Ba2Ca2Sb2Se (I4/mmm, tetragonal) was studied in WC (remark: without LO-TO splitting), where its highest zone-center phonon equals 348 cm⁻¹.

Within HISS, Ir2NiSn (P4/mmm, tetragonal) (remark: without LO-TO splitting) is found to have a highest zone-center phonon of 244 cm⁻¹.

BaSr2Cd (I4/mmm, tetragonal) (on the lattice of BaSr2Zn) was studied in DFT-r2SCAN (remark: without LO-TO splitting), where its highest zone-center phonon equals 111 cm⁻¹.

Rb2TaSCl5 (I4mm, tetragonal) was studied in DFT-HSE06 (remark: without LO-TO splitting), where its highest zone-center phonon equals 482 cm⁻¹.

InGa3N3As (Cm, monoclinic) (+1% biaxial strain in the (010) plane) was studied in DFT-r2SCAN (remark: without LO-TO splitting), where its highest zone-center phonon equals 598 cm⁻¹.

rock-salt AlP was studied in GFN1-xTB (tight binding) (remark: without LO-TO splitting), where its highest zone-center phonon equals 208 cm⁻¹. As measured, AlP (F-43m) has a zone-centre TO phonon of 54.6 meV (300 K).

InHfF5 (P2_1/c, monoclinic) was studied in DFT-r2SCAN (remark: has imaginary modes; without LO-TO splitting), where its highest zone-center phonon equals 636 cm⁻¹.

Sr2CrNbO6 (C2/m) was studied in HSE12 (remark: not the ground state; without LO-TO splitting), where its highest zone-center phonon equals 873 cm⁻¹.